AgZnAlTe₃ (silver zinc aluminum telluride) (No. 8) / r²SCAN / unit-cell volume (Z = 2) 360.6 Å³ / volume per atom 30.05 Å³
Sr24ZrTi7O40 (I-4m2) / r2SCANh / unit-cell volume 2187 Å³ / number of formula units Z 2 / volume per atom 15.19 Å³